Computed values

Ta₃SBr₇ in Cm, monoclinic, hole transport; r2SCAN + spin-orbit coupling (remark: The undoped crystal's own electrons and holes change the coefficient by 10 μV/K or more up to 10¹⁸ per cm³ at 600 K and up to 10¹⁹ at 900 K, and the second set's often at heavier doping and lower temperature too. Those values, of which some even have their sign reversed, hang on the gap, and on giving electrons and holes the same relaxation time. r2SCAN usually makes a gap too narrow. HSE06 gives these bands a gap of 1.58 eV; The holes are so heavy that they may hop rather than move in bands, which the calculation assumes); Seebeck coefficient at 900 K and a carrier concentration of 1e+18 cm⁻³ -257 uV/K; Seebeck coefficient at 900 K and a carrier concentration of 1e+19 cm⁻³ 274 uV/K; Seebeck coefficient at 900 K and a carrier concentration of 1e+20 cm⁻³ 394 uV/K; Seebeck coefficient at 900 K and a carrier concentration of 1e+21 cm⁻³ 196 uV/K
K3(B12H12)I in R-3m, electrons; HSE06 + spin-orbit coupling; Seebeck coefficient at 900 K and a carrier concentration of 1e+18 cm⁻³ -530 uV/K; Seebeck coefficient at 900 K and a carrier concentration of 1e+19 cm⁻³ -333 uV/K; Seebeck coefficient at 900 K and a carrier concentration of 1e+20 cm⁻³ -153 uV/K
AgGa(SO₄)₂ in C2/m, monoclinic, electrons as charge carriers; r2SCAN + spin-orbit coupling; Seebeck coefficient at 900 K and a carrier concentration of 1e+18 cm⁻³ -544 uV/K; Seebeck coefficient at 900 K and a carrier concentration of 1e+19 cm⁻³ -348 uV/K; Seebeck coefficient at 900 K and a carrier concentration of 1e+20 cm⁻³ -164 uV/K
Na₂SrMg(PO₄)₂ in C2/c, monoclinic, hole transport; HSE06 + spin-orbit coupling (remark: The holes are so heavy that they may hop rather than move in bands, which the calculation assumes); Seebeck coefficient at 900 K and a carrier concentration of 1e+18 cm⁻³ 865 uV/K; Seebeck coefficient at 900 K and a carrier concentration of 1e+19 cm⁻³ 667 uV/K; Seebeck coefficient at 900 K and a carrier concentration of 1e+20 cm⁻³ 469 uV/K; Seebeck coefficient at 900 K and a carrier concentration of 1e+21 cm⁻³ 272 uV/K
chalcopyrite AgInS2 in I-42d, electrons; HSE06 + spin-orbit coupling; Seebeck coefficient at 900 K and a carrier concentration of 1e+18 cm⁻³ -414 uV/K; Seebeck coefficient at 900 K and a carrier concentration of 1e+19 cm⁻³ -224 uV/K; Seebeck coefficient at 900 K and a carrier concentration of 1e+20 cm⁻³ -82 uV/K
theta-tantalum nitride in P-6m2, hexagonal, hole transport; r2SCAN + spin-orbit coupling (remark: The undoped crystal's own electrons and holes change the coefficient by 10 μV/K or more up to 10¹⁹ per cm³ at 300 K, up to 10²⁰ at 600 K and up to 10²⁰ at 900 K, and the second set's often at heavier doping and lower temperature too. Those values hang on the overlap, and on giving electrons and holes the same relaxation time. r2SCAN can close a real gap. HSE06 gives these bands no gap); Seebeck coefficient at 900 K and a carrier concentration of 1e+18 cm⁻³ 52 uV/K; Seebeck coefficient at 900 K and a carrier concentration of 1e+19 cm⁻³ 56 uV/K; Seebeck coefficient at 900 K and a carrier concentration of 1e+20 cm⁻³ 82 uV/K
N₂H₉InP₂O₈ in Fdd2, orthorhombic, electrons as charge carriers; HSE06 + spin-orbit coupling; Seebeck coefficient at 900 K and a carrier concentration of 1e+18 cm⁻³ -537 uV/K; Seebeck coefficient at 900 K and a carrier concentration of 1e+19 cm⁻³ -340 uV/K; Seebeck coefficient at 900 K and a carrier concentration of 1e+20 cm⁻³ -158 uV/K
La₁₁Y₅O₂₄ in C2, monoclinic, electrons as charge carriers; r2SCAN + spin-orbit coupling; Seebeck coefficient at 900 K and a carrier concentration of 1e+18 cm⁻³ -584 uV/K; Seebeck coefficient at 900 K and a carrier concentration of 1e+19 cm⁻³ -387 uV/K; Seebeck coefficient at 900 K and a carrier concentration of 1e+20 cm⁻³ -198 uV/K; Seebeck coefficient at 900 K and a carrier concentration of 1e+21 cm⁻³ -43 uV/K